| Crystal | Space group | Theory | Real part of the dielectric function at 633 nm | Im(ε) at 633 nm |
|---|---|---|---|---|
| Nb4GeC2N | P-6m2 | r²SCAN | 0.28 | 21 |
| monoclinic Sr<sub>2</sub>Mg<sub>2</sub>Cu | C2/c | r²SCAN | -11 | 9.6 |
| tetragonal Ti<sub>2</sub>Ni<sub>9</sub>In | P4/mmm | r²SCAN | -11 | 37 |
| rhombohedral ZrTiCN | R3m | r²SCAN | 1.7 | 4.3 |
| trigonal LiMgPd<sub>2</sub>In<sub>2</sub> | P-3m1 | r²SCAN | -7.4 | 8.0 |
| orthorhombic Nb<sub>2</sub>PtZn | Pmmm | r²SCAN | -0.79 | 23 |
| trigonal EuZn<sub>2</sub>P<sub>2</sub> | P-3m1 | r²SCAN | 13 | 3.4 |
| orthorhombic Ti<sub>3</sub>ZnN | Cmcm | r²SCAN | -0.14 | 21 |
| cubic ScMgIrPt | F-43m | r²SCAN | -10 | 11 |
| cubic Mn<sub>2</sub>CrAl | Fm-3m | r²SCAN | 1.9 | 11 |
| orthorhombic Sc<sub>6</sub>Pt<sub>5</sub>In | Cmmm | r²SCAN | -4.3 | 7.7 |
| hexagonal Hf<sub>3</sub>Zr<sub>3</sub>ZnSb<sub>2</sub> | P-62m | r²SCAN | 3.8 | 19 |
| orthorhombic NbVAs | Pnma | r²SCAN | -2.6 | 23 |
| tetragonal Sr<sub>2</sub>CuZn<sub>4</sub>Ge<sub>3</sub> | P-4m2 | r²SCAN | 8.1 | 19 |
| tetragonal Ti<sub>3</sub>Fe<sub>5</sub> | P4/mmm | r²SCAN | 3.4 | 19 |
| tetragonal CuAg<sub>12</sub>In<sub>3</sub> | P4/mmm | r²SCAN | -19 | 5.9 |
| orthorhombic LaAgAu | Immm | r²SCAN | -7.8 | 7.7 |
| orthorhombic Sr<sub>2</sub>Pt<sub>5</sub>Si<sub>4</sub> | Fmmm | r²SCAN | -2.2 | 11 |
| hexagonal Mg<sub>2</sub>Ni<sub>3</sub>In | P6<sub>3</sub>/mmc | r²SCAN | -9.7 | 15 |
| tetragonal ScZr<sub>2</sub>TaO | P4/mmm | r²SCAN | -3.0 | 24 |
| LaYPd4In2 | P-6m2 | r²SCAN | -5.7 | 6.2 |
| orthorhombic La<sub>2</sub>IrAg | Pnma | r²SCAN | 1.2 | 17 |
| tetragonal LaIrGeN | P4/nmm | r²SCAN | 8.3 | 6.1 |
| orthorhombic CaAg<sub>2</sub>ZnGa | Imm2 | r²SCAN | -18 | 17 |